Calculated properties

According to r²SCAN, FeGe (space group No. 63) has a magnetic moment of 0.00 μB/formula unit. According to r²SCAN, Li4CuTeO6 (space group No. 5) has a magnetic moment of 0.00 μB/formula unit. At the r²SCAN level, Mn2RuSi (space group No. 216) shows a magnetic moment of 0.00 μB/formula unit. According to r²SCAN, FeAlB4 (space group No. 191) has a magnetic moment of 0.00 μB/formula unit. According to r²SCAN, YMnInS3 (space group No. 63) has a magnetic moment of 0.00 μB/formula unit. According to r²SCAN, Tl2SnS3 (space group No. 12) has a magnetic moment of 0.00 μB/formula unit. According to r²SCAN, SrZn2P2 (space group P-3m1) has a magnetic moment of 0.00 μB/formula unit. At the r²SCAN level, NaCaPd2H4 (space group P4/mmm) shows a magnetic moment of 0.00 μB/formula unit. According to r2SCAN+U, Ba2CeNpO6 (space group No. 225) has a magnetic moment of 3.0 μB/formula unit. According to r²SCAN, Ba2PdH (space group I41/amd) has a magnetic moment of 0.00 μB/formula unit. According to r2SCAN+rVV10, HgCdTe2 (space group No. 115) has a magnetic moment of 0.00 μB/formula unit. According to r²SCAN, Na7Tl (space group No. 225) has a magnetic moment of 0.00 μB/formula unit. At the r²SCAN level, Rh(NO2)3 (space group No. 148) shows a magnetic moment of 0.00 μB/formula unit. According to HSE06, Ba6Cu3Sn3SbSe16 (space group No. 161) has a magnetic moment of 0.00 μB/formula unit. At the r2SCAN+D4 level, KLa7Pt2Rh2Te6 (space group No. 164) shows a magnetic moment of 0.00 μB/formula unit. According to r2SCAN0, Sc2TiO5 (space group No. 36) has a magnetic moment of 0.00 μB/formula unit. According to r²SCAN, TiCu3Au2 (space group No. 123) (remark: the magnetic order is undecided) has a magnetic moment of 0.00 μB/formula unit. At the vdW-DF-cx level, Ta2IrCo3Ni2 (space group Cmmm) (remark: another spin order may be lower) shows a magnetic moment of 1.39 μB/formula unit. According to PBE, NbBeB (space group P-6m2) has a magnetic moment of 0.00 μB/formula unit. At the r²SCAN level, Co3AgNi4 (space group No. 123) (remark: another spin order may be lower) shows a magnetic moment of 8.43 μB/formula unit. At the r2SCAN+U level, Ni3TeO6 (space group No. 1) (remark: the magnetic order is undecided) shows a magnetic moment of 0.5 μB/formula unit. According to r²SCAN, TiAsSeS (space group No. 164) has a magnetic moment of 0.00 μB/formula unit. At the r²SCAN level, YTiB4 (space group No. 65) shows a magnetic moment of 0.5 μB/formula unit. According to PBE+U, RbNiVF6 (space group No. 74) has a magnetic moment of 0.00 μB/formula unit. At the r²SCAN level, TmMn6GaGe5 (space group No. 35) (remark: 4f moments left out) shows a magnetic moment of 0.00 μB/formula unit. According to LDA, MnP-type FeP (remark: not the ground state) has a magnetic moment of 0.36 μB/formula unit. At the r²SCAN level, Th3CO4 (space group No. 166) shows a magnetic moment of 0.00 μB/formula unit. At the PBE level, LiRu2Tl (space group No. 139) (remark: another spin order may be lower) shows a magnetic moment of 2.13 μB/formula unit. According to HSE06, Ni3Fe3Cu2 (space group No. 65) (remark: another spin order may be lower) has a magnetic moment of 12.02 μB/formula unit. At the r²SCAN level, Ca7Ga3N2 (space group Cmmm) shows a magnetic moment of 0.00 μB/formula unit. At the HSE06 level, Fe6Co (space group R-3m) shows a magnetic moment of 18.37 μB/formula unit. At the r²SCAN level, Zn8NiTa15N32 (space group No. 5) shows a magnetic moment of 0.00 μB/formula unit.